Computed values

Task: estimate the r²SCAN result for Ni$_4$PdCu (space group #12).
Answer: DOS at E$_F$ 1.20 per eV per atom

Task: estimate the r2SCAN with HSE06 band edges result for the point defect V$_{Be}$ in HgBeSe$_2$ (space group #122) (at the defect's most favorable μ limit).
Answer: defect formation energy at the valence band maximum (q = -2) 2.65 eV

Q: What does B3LYP give for Ba$_7$MnW$_8$O$_{32}$ (space group #1)?
A: The calculated band gap E$_g$ is 5.73 eV.

Q: What does r²SCAN give for CoNi2Ga6 (space group P-3m1)?
A: The mean net atomic charge of Co from Bader analysis is -0.59 e, the mean net atomic charge of Ni from Bader analysis is -0.64 e and the mean net atomic charge of Ga from Bader analysis is 0.31 e.

Q: What does r2SCAN+rVV10 give for La$_3$IrBr$_3$ (space group #214)?
A: The formation energy is -1.70 eV atom⁻¹.

Task: estimate the r2SCAN+rVV10 result for CdZnTe$_2$ (space group #160).
Answer: nearest-neighbour Zn–Te distance 2.63 Å and nearest-neighbour Cd–Te distance 2.78 Å

Task: estimate the r2SCAN+rVV10 result for TlAgTe (space group Pnma) (remark: without LO-TO splitting).
Answer: highest optical phonon frequency at Γ 137 cm-1

Task: estimate the r²SCAN result for mu-Nb$_6$Fe$_7$.
Answer: largest spin magnetic moment in an atom-centered sphere 2.72 μB

Q: What does r²SCAN give for Rb$_6$AlSb$_3$ (space group #11) (remark: The slope is steeper than 3 meV/K, far beyond any that we have tested, so it's doubtful; By 300 K the gap moves by over half of itself, which is too much for a theory of second order)?
A: The hole polaron coupling constant α is 3.1 and the electron polaron coupling constant α is 1.2.

Task: estimate the PET-OMat-S (machine-learned potential) result for Sr$_2$AuP (space group #225).
Answer: K$_0$ 43 GPa

Q: What does r2SCAN+rVV10 give for ZnGa$_3$ON$_3$ (space group #1)?
A: The modulus of elasticity in shear is 91 GPa and the modulus of elasticity is 234 GPa.

Q: What does r²SCAN give for CaLaSi3 (space group Cmcm)?
A: The reflectance dip wavelength is 480 nm and the reflectance at the dip minimum is 37 %.

Task: estimate the r2SCAN+rVV10 result for recoil-free γ-ray resonance absorption by antimony-121 in CsSbS$_6$ (space group #14).
Answer: Sb isomer shift relative to InSb -4.21 mm/s, quadrupole coupling eQV_zz at the Sb site 11.92 mm/s, electric field gradient V$_{zz}$ at Sb -27.2 ×10²¹ V/m² and electric field gradient asymmetry η at the antimony nucleus 0.09

Q: What does r²SCAN give for Sc$_4$AuSiN (space group #63)?
A: The formation energy is -1.11 eV atom⁻¹.

Task: estimate the r²SCAN result for Pt8Si2B (space group C2/m).
Answer: per-atom electron population of the occupied Pt(5d) states 8.9, centroid of the occupied Pt 5d PDOS (E$_F$ = 0) -3.69 eV, per-atom electron population of the occupied Si(3p) states 2.7, centroid of the occupied Si 3p PDOS (E$_F$ = 0) -5.65 eV, per-atom electron population of the occupied B(2p) states 2.5 and centroid of the occupied B 2p PDOS (E$_F$ = 0) -5.39 eV

Q: What does r2SCAN+rVV10 give for NaBa$_3$TaS$_6$ (space group #167) (300 K)?
A: The 50% thermal conductivity accumulation frequency is 34 cm-1 and the 90% thermal conductivity accumulation frequency is 93 cm-1.

Task: estimate the r²SCAN result for AuGeP (space group C2).
Answer: K$_0$ 90 GPa

Q: What does r2SCAN + SOC give for YCoGa (space group #12)?
A: The Co orbital moment for magnetization along the b axis is 0.058 μB.

Q: What does r2SCAN with HSE06 band edges give for Sr on Bi's site in Sr2Bi2O5 (space group P21/m) (site 2e at 0.62 0.25 0.04) (remark: further charges may be stable)?
A: The photoluminescence linewidth at 300 K for recombination of a conduction-band electron with the defect in charge state 0 is 0.52 eV.

Task: estimate the HSE result for Sr$_9$P$_5$N (space group #8).
Answer: calculated band gap E$_g$ 1.83 eV

Q: What does DFT-LDA give for Cs$_2$Rb$_2$HgSb$_2$ (space group #166)?
A: The elastic stiffness constant C$_{13}$ is 9.78 GPa, the elastic stiffness constant C$_{33}$ is 42.39 GPa, the elastic stiffness constant C$_{44}$ is 2.45 GPa, the ν$_H$ is 0.355, the polycrystalline longitudinal elastic wave velocity v$_l$ is 2.273 km s⁻¹ and the transverse wave speed c$_T$ in a polycrystalline solid is 1.078 km s⁻¹.

Q: What does r2SCAN+U give for tetragonal spinel trimanganese tetraoxide?
A: The calculated E$_g$^dir is 1.47 eV.

Q: What does PET-OMat-S (machine-learned potential) give for MgIn$_2$ZnSn$_2$ (space group #72)?
A: The lowest zone-center optical phonon frequency (negative if imaginary) is 17.80 cm-1.

Task: estimate the r2SCAN+rVV10 result for BiSb$_3$ (space group #25).
Answer: DOS at E$_F$ with SOC 0.08 per eV per atom